Calculated properties

Formula  Symmetry  Case  Functional  Result  measured
WSeTe  R3m, No. 160  isolated sheet, 1 layer  MACE-MPA-0+D3(BJ) (machine-learned potential)  cleaving energy 0.64 J/m²  -
wurtzite-derived BeSiN2  -  -  optB86b-vdW  mass per unit volume 3.21 g/cm^3; signed distance to the hull of all other phases (positive above) -155 meV atom⁻¹  density 3.24 g/cm³ (298 K, X-ray)
Tl2WO4  P-3m1  -  r2SCAN+rVV10  electron effective mass m* 1.14 m_e  -
Ga2CuRh3  P-3m1, No. 164  -  r²SCAN  average volume per atom 13.2 A^3/atom  -
diamond (C)  -  +1% biaxial strain in the (001) plane  GFN1-xTB (tight binding)  electron effective mass m* 0.38 m_e  unstrained C (diamond, Fd-3m): electron mass 0.386 m_e (single crystal, conductivity, time-resolved cyclotron resonance)
TiZrC  R3m, No. 160  -  PBE  average volume per atom 15.3 A^3/atom  -
SnCaTe2  R-3m, No. 166  temperature: 300, carriers: holes, doping: 19  r²SCAN  μ_h (AMSET, 300 K, second-best axis) 99 cm²/Vs; hole deformation potential 2.6 eV; high-frequency dielectric constant used as input to AMSET 10.9  -
Cu2Co15Y2  R-3m, No. 166  -  r²SCAN  largest local moment 1.91 μ_B; volume magnetization μ_0M 1.22 T; spin polarization ratio at the Fermi energy (absolute value) 55 %; energy of the lowest non-ferromagnetic order relative to the ferromagnetic state 155 meV per magnetic atom  -